When copper molybdate (space group Cmcm, No. 63) is calculated with r²SCAN+U+rVV10, the modulus of elasticity in shear is 37 GPa and the E is 95 GPa.
We ran LDA on PbGeTe6 (space group P4/mmm) (+2.4% biaxial strain in the (110) plane) and found that its near-Fermi-level density of states (DOS, window half-width ≈ 0.2 eV) is 0.415 states/eV per atom.
We ran r²SCAN+rVV10 on K2PbHgI4 (potassium lead mercury iodide) (space group C2/m, No. 12) and found that its hole effective mass mh* at 2° from [001] is 1.2 m₀, its effective mass of holes in the b direction is 3.6 m₀ and its mh at 2° to the (100) plane normal is 11 m₀.
We ran PBEsol on LiHfPtAl (space group F-43m) and found that its lowest q = 0 optical phonon frequency ν_opt (minus sign if imaginary) is 155.2 1/cm, its average high-frequency dielectric constant is 16.40, its lattice thermal conductivity at 300 K, averaged over x, y and z is 18.11 W/mK, its mean κ_lat of the monoisotopic crystal at T = 300 K is 18.46 W/mK, its direction-averaged n(0) is 4.050 and its birefringence (ne − no) is 0.000.
We ran r²SCAN on Cu7Ge3 (copper germanide) (space group C2/m, No. 12) (remark: metallic, and in good metals electrons carry most of the heat) and found that its bulk modulus divided by modulus of rigidity is 3.77, its speed of longitudinal sound waves is 4.58 km/s, its transverse speed of sound is 2.03 km/s, its mean acoustic wave velocity is 2.29 km/s, its Debye temperature is 291 K and its minimal lattice thermal conductivity (k_min) is 0.88 W/mK.
When La3Ni2Sn4 (space group C2/m) is calculated with r²SCAN, the average partial charge on lanthanum by Bader partitioning is 1.38 e, the average partial charge on nickel by Bader partitioning is -0.52 e and the average partial charge on tin by Bader partitioning is -0.78 e.
When Va_{Rh}^0 in Y-Sc-Rh compound Y3ScRh8 (space group R3m, No. 160) (Wyck. 9b, frac. coords. 0.17 0.83 0.4, Rh-rich environment) is calculated with r²SCAN, the unrelaxed defect formation energy is 2.41 eV and the ΔM_tot is 0.0 μB.
We ran r²SCAN on the Ho-Ni-Ga compound HoNiGa4 (space group Cmcm, No. 63) and found that its modulus of elasticity in shear is 53.7 GPa, its E is 137 GPa, its Poisson's ratio is 0.27, its mass per unit volume is 8.38 g/cm³, its bulk modulus is 101 GPa and its universal anisotropic index is 0.30.
We ran r²SCAN+rVV10 on C16H14N2O10 (space group P-1, No. 2) and found that its E_f is -0.50 eV per atom.
We ran HSE06 on a (110) slab of CoCr2Te4 (cobalt chromium telluride) (space group C2/m, No. 12) (d_slab = 11.2 Å) and found that its calculated band-gap energy is 0.00 eV.
We ran r²SCAN with HSE06 band edges on Va_{Ga} in Sr3Ga3SbSi2O14 (space group P321, No. 150) (under the most favorable growth conditions for the defect) and found that its midgap formation energy is 4.84 eV.
We ran Stillinger-Weber (force field) on ordered Hg0.25Cd0.75S0.25Te0.75 (space group R3m, No. 160) and found that its lowest q = 0 optical phonon frequency ν_opt (minus sign if imaginary) is 33.89 1/cm.
We ran r²SCAN+rVV10 with HSE06 band edges on S_{Sb} in antimony trisulfide (space group C2/m, No. 12) (4i, frac. coords. 0.13 0 0.49, growth conditions minimizing the defect's E_form) and found that its charge-state +1 formation energy (EF at the VB maximum) is 0.90 eV, its charge-state 0 formation energy (EF at the VB maximum) is 1.72 eV and its charge-state -1 formation energy (EF at the VB maximum) is 2.12 eV.
We ran r²SCAN-L on TaAg5Zn4 (space group P4/mmm) and found that its volume per atom is 16.3 Å³/atom.
We ran PET-OMat-S (machine-learned potential) on ordered LaCd3Si0.5Ge0.5 (space group Amm2, No. 38) (remark: without LO-TO splitting) and found that its highest Γ-point phonon frequency is 291 1/cm.
When Ca3Zr2TaN6 (space group C2/m) is calculated with r²SCAN, the elastic stiffness C44 is 128 GPa, the elastic stiffness C55 is 128 GPa, the elastic stiffness C66 is 154 GPa, the elastic stiffness C15 is -7.6 GPa, the elastic stiffness C25 is 8.1 GPa and the elastic stiffness C35 is 0.1 GPa.
We ran r²SCAN on La2Pd6AsP (space group Pmmn) and found that its lightness in the CIE L*a*b* color space is 75, its CIELAB a* is -1, its b* coordinate in CIELAB colour space is 6 and its CIE 1976 a,b chroma is 6.
When CaScP (calcium scandium phosphide) (space group I4/mmm, No. 139) is calculated with r²SCAN, the worst-axis ρ0λ is 107 ×10⁻¹⁶ Ω m² and the transport spin polarisation is 35 %.
We ran r²SCAN+rVV10 on BaAg5(0001) [P6/mmm] deposited on C(111) [Fd-3m] and found that its shortest interfacial contact distance is 2.23 Å.
When a neutral H interstitial in HfRuPdGa (space group I-4m2) (32-atom cell, from the pure elements) is calculated with N12 (remark: doubtful: it includes the strain energy of another functional's geometry), the ΔEf is 0.37 eV.
When the Ca-Cr-Ga compound CaCr2Ga9 (space group P6/mmm, No. 191) is calculated with PBE, the calculated gap between occupied and unoccupied bands at the sampled k-points (may overestimate the band gap, reported as 0 below 0.1 eV) is 0.00 eV.
We ran r²SCAN on a configurationally random alloy of Pd0.746Al0.254 (space group Fm-3m, No. 225) and found that its average Pd–Pd nearest-neighbor distance is 2.79 Å, its avg. NN spacing (Pd–Al) is 2.67 Å and its average Al–Al nearest-neighbor distance is 2.97 Å.
We ran r²SCAN+rVV10 on α-bismuth monoiodide (space group C2/m, No. 12) and found that its elastic stiffness C44 is 2.4 GPa, its elastic stiffness C55 is 5.3 GPa, its elastic stiffness C66 is 14.9 GPa, its elastic stiffness C15 is 0.3 GPa, its elastic stiffness C25 is -1.5 GPa and its elastic stiffness C35 is 4.0 GPa.
We ran r²SCAN on Ba4IrO6 (barium iridium oxide) (space group R-3c, No. 167) and found that its avg. on-site spring constant k of Ba is 106 N/m, its avg. on-site spring constant k of Ir is 490 N/m and its avg. on-site spring constant k of O is 120 N/m.